{"formula": "BaMo2O4(PO4)2", "sg": "P2_1/c, no. 14", "case": "absolute temperature 300 K", "xc": "r²SCAN", "cubic anharmonic force as a percentage of the harmonic force at classical thermal displacements": 14, "percentage share of four-phonon interactions in the scattering of heat-conducting phonons": 11, "percentage contribution of tunneling to thermal conductivity": 14}
{"formula": "Ta3Mo13", "sg": "Amm2, no. 38", "xc": "r²SCAN", "CIE 1976 lightness": 81, "a* value": 0.00, "CIELAB b*": -1, "chroma in the CIE L*a*b* colour space": 1}
{"formula": "SrCa4Te5", "sg": "I4/mmm, no. 139", "xc": "r2SCAN+rVV10", "B/G": 1.54, "vl [km s⁻¹]": 4.11, "S-wave velocity VS [km s⁻¹]": 2.43, "vm [km s⁻¹]": 2.69, "TD [K]": 250, "minimum lattice thermal conductivity [W/(m·K)]": 0.48}
{"formula": "Mn4SiO7", "sg": "P6_3, no. 173", "case": "absolute temperature 300 K", "xc": "r2SCAN+U", "cubic anharmonic force as a percentage of the harmonic force at classical thermal displacements": 15, "percentage share of four-phonon interactions in the scattering of heat-conducting phonons": 7, "percentage contribution of tunneling to thermal conductivity": 12}
{"formula": "CaMg4In15", "sg": "P4/mmm, no. 123", "xc": "r²SCAN", "density of states at the Fermi energy [per eV per atom]": 0.40}
{"formula": "Cd2ZnTe2Se", "sg": "Cmc21", "case": "Li on Cd's site, in the growth that favours it most", "xc": "r2SCAN+rVV10 with HSE06 band edges", "defect formation energy at the valence band maximum (q = 0) [eV]": 0.96, "defect formation energy at the valence band maximum (q = -1) [eV]": 1.02}
{"formula": "caesium triborate (CsB3O5)", "sg": "P2_12_12_1, no. 19", "case": "conduction-band electrons", "xc": "HSE06 + spin-orbit coupling", "thermoelectric power (TEP) at 900 K with doping of 1e+18 per cubic centimetre [μV K⁻¹]": -558, "thermoelectric power (TEP) at 900 K with doping of 1e+19 per cubic centimetre [μV K⁻¹]": -362, "thermoelectric power (TEP) at 900 K with doping of 1e+20 per cubic centimetre [μV K⁻¹]": -176}
{"formula": "niobium(IV) telluride (NbTe2)", "sg": "R-3m, no. 166", "xc": "r2SCAN+rVV10", "current spin polarisation P [%]": 5}